First-principles data

## Pd3Cr on amorphous SiO2
r²SCAN results
remark: a learned potential made the glass
effective work function: 4.579 eV
metal work function after separation from the dielectric: 4.690 eV
unrelaxed work of separation: 0.494 J/m^2

## Hf3Ru on a-ZrO2
r²SCAN results
remark: a learned potential made the glass; this method failed a lab check: effective work function on HfO₂
effective work function: 3.676 eV

## largely disordered ReY on amorphous HfO2
r²SCAN results
remark: a learned potential made the glass; this method failed its lab check
effective work function: 3.390 eV

## Sr3Ta on a-HfO2
r²SCAN results
remark: a learned potential made the glass; this method failed a lab check: effective work function on HfO₂
effective work function: 3.300 eV

## CoW on a-ZrO2
r²SCAN results
remark: a learned potential made the glass; this method failed a lab check: effective work function on HfO₂
effective work function: 4.26 eV

## ReW on amorphous Al2O3
r²SCAN results
remark: a learned potential made the glass; this method failed a lab check: effective work function on HfO₂
effective work function: 4.032 eV

## crystalline Hf3TaC4 on a-ZrO2, interfacial oxygen 7 nm⁻²
r²SCAN results
remark: a learned potential made the glass; this method failed its lab check
effective work function: 3.393 eV

## Ta3Ti on amorphous SiO2
r²SCAN results
remark: a learned potential made the glass
effective work function: 3.940 eV
metal work function after separation from the dielectric: 3.656 eV